DFT results

CoRhCl6 (R3); r2SCAN+U; volume of the conventional unit cell (hexagonal axes): 552.0 Å³; number of atoms in the cell: 24
Fe6CoAl (P4/mmm); SevenNet-l3i5 (machine-learned potential); unit cell volume: 92.21 Å³; number of atoms in the cell: 8
Ti2RhAl3 (Cmmm); GGA-PBEsol; unit cell volume: 179.3 Å³; number of atoms in the cell: 12; volume per atom: 14.94 Å³
PbMnZrO5 (P3); r2SCAN+U+rVV10; unit-cell volume: 913.0 Å³; number of atoms in the cell: 72; volume per atom: 12.68 Å³
NiAu4Li (P4/mmm); HSE; conventional cell volume: 93.34 Å³; number of atoms in the cell: 6; volume per atom: 15.56 Å³
scandium orthoaluminate (Pm-3m); GGA-PBEsol; unit cell volume (5 atoms): 47.10 Å³
Sc2CoCrO6 (R-3); HSE; cell volume (hexagonal axes): 303.2 Å³; number of formula units Z: 3
Hf2ZrTeS4Se (Cm); rVV10; unit cell volume (Z = 2): 453.5 Å³; volume per atom: 25.19 Å³
CaLa3Bi4 (Pm-3m); r2SCAN+rVV10; cell volume: 287.0 Å³; number of formula units Z: 1; volume per atom: 35.88 Å³
Zn2GaMg (P-1); GGA-PBEsol; unit cell volume (Z = 1): 65.59 Å³
Zr3Pt4Sb4 (I-42m); r²SCAN; unit cell volume: 510.8 Å³; number of atoms in the cell: 22
orthorhombic copper metagermanate (Pmma); MACE-MPA-0+D3(BJ) (machine-learned potential) (remark: not the ground state); volume of the conventional unit cell: 120.3 Å³; number of atoms in the cell: 10; volume per atom: 12.03 Å³
AlCu3 (Pmm2); EAM (force field) (remark: doubtful: it relaxed to a cell whose proportions differ from the given one's by over 8%); cell volume: 52.42 Å³; number of formula units Z: 1
CoPTe (Pmn2_1); GGA-PBEsol; unit cell volume: 99.22 Å³; number of atoms in the cell: 6
Sn4SiGe5 (Imm2); GFN1-xTB (tight binding); volume of the conventional unit cell: 541.8 Å³; number of formula units Z: 2; volume per atom: 27.09 Å³
millerite (nickel monosulfide); r²SCAN; volume of the conventional unit cell (hexagonal axes): 249.7 Å³; number of formula units Z: 9; volume per atom: 13.87 Å³
RbScSnBr6 (P312); r²SCAN; unit-cell volume (9 atoms): 346.7 Å³
MgCaScIn (F-43m); SG4; conventional cell volume (Z = 4): 395.5 Å³
Cd5SSe2Te2 (I4mm); PET-OMAD-S (machine-learned potential); unit-cell volume: 477.9 Å³; number of formula units Z: 2
C12H15N3O4 (P1); r2SCAN+rVV10; unit-cell volume (Z = 2): 586.8 Å³
Ta5Se2 (I4/mmm); r2SCAN+D4; unit cell volume: 266.0 Å³; number of atoms in the cell: 14
YCuS2 (P2_12_12_1); HSE; unit cell volume (Z = 4): 323.8 Å³
A15 Nb3Cr; r²SCAN; volume of the unit cell: 137.8 Å³; number of atoms in the cell: 8; volume per atom: 17.23 Å³
Ba2SrMnReO8 (R3m); PET-OMat-S (machine-learned potential); unit-cell volume (hexagonal axes): 659.3 Å³; number of formula units Z: 3